crystal & space group & system & theory & result \\
\hline
w-aluminum nitride & - & Zr$_\text{Al}$-Zr$_\text{Al}$ complex & HSE06 hybrid DFT & total magnetisation (charge state +2) 0 μB; total magnetisation (charge state +1) 1 μB; total magnetisation (charge state -1) 1 μB; total magnetisation (charge state -2) 0 μB \\
YScRhPd & F$\bar{4}$3m, #216 & - & r2SCAN meta-GGA & ħω_p (intraband, unscreened) 5.75 eV; energy of the lowest-lying plasmon 11.19 eV; −ε′/ε″ (633 nm) 0.49; solar-weighted absorptance of an optically thick sample 40 %; T$_{lum}$ (film thickness 10 nm) 45 %; mean interband ε″ (800–2500 nm) 24 \\
MgZrZn$_2$ & P4/mmm, #123 & (110) facet, 6.5 Å film & MACE-MPA-0 (machine-learned potential) & surface formation energy 1.1 J m⁻² \\
ScVO3 & Pnma & - & r²SCAN+U shifted to the HSE06 gap & zero-frequency electronic refractive index 2.25; electronic dielectric constant 5.06; n(589 nm) 2.39; long-wavelength Δn 0.294; 589 nm birefringence 0.436; direct absorption onset at α = 1 μm⁻¹ 2.75 eV \\
CaAu2In5 & Immm & - & r2SCAN meta-GGA & interband ε$_2$ at 0.5 eV 65; interband ε$_2$ at 0.75 eV 72; interband ε$_2$ at 1 eV 44; interband ε$_2$ at 1.25 eV 52; interband ε$_2$ at 1.5 eV 48; interband ε$_2$ at 2 eV 28 \\
HfPdAg & I4mm, #107 & +1% uniaxial strain along [110], other dimensions held & r2SCAN meta-GGA & mean density of states in a window of roughly ±0.2 eV centred on E$_F$ 0.342 states/eV per atom; mean Fermi velocity ⟨v$_F$⟩ 5.684 10⁵ m/s; E$_{strain}$ 1.436 meV atom⁻¹; applied uniaxial stress (σ > 0 for tension) 2.724 GPa \\
Rb2NaCeF6 & I4/m & - & r²SCAN+U & net magnetization 0.1 μB per atom \\
C$_{18}$H$_{24}$N$_6$NiS$_4$ & C2, #5 & - & r²SCAN+rVV10 & minimum nitrogen–hydrogen bond distance d$_{min}$ 1.01 Å; minimum hydrogen–carbon bond distance d$_{min}$ 1.08 Å; minimum nitrogen–carbon bond distance d$_{min}$ 1.31 Å; first-neighbor distance r(C–C) 1.37 Å; minimum carbon–sulfur bond distance d$_{min}$ 1.71 Å; minimum nitrogen–nickel bond distance d$_{min}$ 1.89 Å \\